Computed values

r2SCAN+rVV10 predicts that Ba3Po2Se (space group P-3m1, trigonal) has an average Bader charge of Ba of 1.40 e, an average Bader charge of Po of -1.37 e and an average Bader charge of Se of -1.46 e.

DFT (r2SCAN) gives Mn5N4O (space group Immm, orthorhombic) an average Bader charge of Mn of 1.53 e, an average Bader charge of O of -1.37 e and an average Bader charge of N of -1.56 e.

r2SCAN+rVV10 predicts that INbO2 (space group Pnma, orthorhombic) has an average Bader charge of Nb of 2.68 e, an average Bader charge of O of -1.14 e and an average Bader charge of I of -0.41 e.

DFT (r2SCAN) gives the ytterbium iridium fluoride YbIrF7 (space group P2_1, monoclinic) an average Bader charge of Yb of 2.35 e, an average Bader charge of Ir of 2.25 e and an average Bader charge of F of -0.66 e.

DFT (r2SCAN) predicts that La3Ag3In intermetallic (space group C2/m, monoclinic) has an average Bader charge of La of 1.30 e, an average Bader charge of Ag of -1.12 e and an average Bader charge of In of -0.53 e.

r2SCAN+U gives the sodium magnesium neptunium chloride NaMgNpCl6 (space group P-31c, trigonal) an average Bader charge of Na of 0.90 e, an average Bader charge of Mg of 1.74 e, an average Bader charge of Np of 2.13 e and an average Bader charge of Cl of -0.80 e.

r2SCAN+rVV10 predicts that the barium neptunium sulfide Ba3NpS6 (space group R-3c, rhombohedral) has an average Bader charge of Ba of 1.50 e, an average Bader charge of Np of 2.00 e and an average Bader charge of S of -1.08 e.

r2SCAN+rVV10 predicts that the aluminum selenide AlSe2 (space group C2/m, monoclinic) has an average Bader charge of Al of 2.21 e and an average Bader charge of Se of -1.11 e.

r2SCAN+U gives the zinc molybdenum oxide Zn7Mo6O24 (space group P-1, triclinic) an average Bader charge of Zn of 1.44 e, an average Bader charge of Mo of 2.70 e and an average Bader charge of O of -1.09 e.

r2SCAN+rVV10 predicts that C12H15N3S (space group P-1) has an average Bader charge of C of 0.14 e, an average Bader charge of H of 0.10 e, an average Bader charge of N of -1.02 e and an average Bader charge of S of -0.07 e.

DFT (r2SCAN) gives LaIn3 (space group Pm-3m) an average Bader charge of La of 1.22 e and an average Bader charge of In of -0.41 e.

r2SCAN+U gives CaW2O(PO4)2 (space group Pnma) an average Bader charge of Ca of 1.69 e, an average Bader charge of W of 2.09 e, an average Bader charge of P of 3.88 e and an average Bader charge of O of -1.51 e.